According to DFT-r2SCAN, SiO2 (space group P1, #1) has a lowest zone-centre optic mode frequency (negative when imaginary) of 49.35 1/cm, an average high-frequency dielectric constant of 1.976 and an orientationally averaged refractive index in the long-wavelength limit of 1.406. Experimentally, SiO2 (amorphous, fused silica) has a refractive index of 1.45 (visible). Experimentally, SiO2 (phase not stated) has an electronic permittivity of 2.3 (square of refractive index).

According to r2SCAN+U, Ti2O3 (space group Cc, #9) has an E_hull of 68 meV/atom and a ρ_calc of 4.18 g/cm³. Measurements on Ti2O3 (hexagonal, R-3c) find a density of 4.6 g/cm³ (theoretical density).

According to DFT-r2SCAN, SrO (space group P63/mmc, #194) has a calculated direct band gap of 3.032 eV. In experiments on SrO (phase not stated), the smallest direct gap is 5.79 eV (2 K, at X).

At the DFT-r2SCAN level, LaBiO2Te (space group I4mm) shows a ratio of bulk modulus to shear modulus of 4.13, a speed of longitudinal sound waves of 3.46 km/s, a vt of 1.48 km/s, a mean sound speed of 1.67 km/s, a ΘD of 179 K and a κph,min of 0.46 W/mK.

At the DFT-r2SCAN level, beta-NbO(PO4) (space group Pnma, #62) shows a conduction-band effective mass of 1.00 m0.

According to DFT-r2SCAN, C14H24N2NiO15P4 (space group C2/c) (at 1 GPa) has a calculated energy gap of 3.0 eV.

At the DFT-r2SCAN level, the 119Sn Mössbauer spectrum of CaPdZnSn2 (space group I-4m2, #119) shows an isomeric shift of Sn referred to CaSnO3 or SnO2 of 1.80 mm/s, a tin quadrupole splitting Δ of -0.57 mm/s, an EFG Vzz (Sn) of 6.87 ×10²¹ V/m² and a quadrupole asymmetry parameter for tin of 0.06.

At the r2SCAN+rVV10 level, Pd3Se4 (space group R-3m, #166) shows a bulk modulus K of 67 GPa.

At the r2SCAN+U level, LaBi3Fe4O12 (space group Pm, #6) shows a band gap pressure coefficient of 4.1 meV/GPa, a calculated bandgap volume deformation potential αV of -0.74 eV, a calculated volume deformation potential of the minimum direct band gap of -0.65 eV, a d ln M/d ln V of 0.11 and a bulk modulus of 178 GPa.

According to r2SCAN+SOC, Ba2Mg2P3 (space group C2/m, #12) (remark: The undoped crystal's own electrons and holes change the coefficient by 10 μV/K or more up to 10¹⁸ per cm³ at 600 K and up to 10¹⁹ at 900 K, and the second set's often at heavier doping and lower temperature too. Those values, of which some even have their sign reversed, hang on the gap, and on giving electrons and holes the same relaxation time. r2SCAN usually makes a gap too narrow. HSE06 gives these bands a gap of 0.94 eV) has a thermoelectric power of the undoped crystal along its lowest-resistivity direction at 300 K of -217 μV K⁻¹, a thermoelectric power of the undoped crystal along its lowest-resistivity direction at 600 K of -162 μV K⁻¹, a thermoelectric power of the undoped crystal along its lowest-resistivity direction at 900 K of -135 μV K⁻¹ and a S (undoped, second-best conducting axis, 900 K) of -48 μV K⁻¹.

According to r2SCAN+U, GdCr3(BO3)4 (space group R32) has an rms atomic displacement of gadolinium per Cartesian direction at 0 K of 0.033 Å, an rms atomic displacement of chromium per Cartesian direction at 0 K of 0.035 Å, an rms atomic displacement of boron per Cartesian direction at 0 K of 0.050 Å and an rms atomic displacement of oxygen per Cartesian direction at 0 K of 0.054 Å.

According to r2SCAN+rVV10, from the elastic constants, BaBe8As2P4 (space group Immm, #71) has a polycrystalline longitudinal sound velocity of 6.99 km/s, a shear-wave speed in the polycrystal of 4.34 km/s and an elastic Debye temperature of 573 K.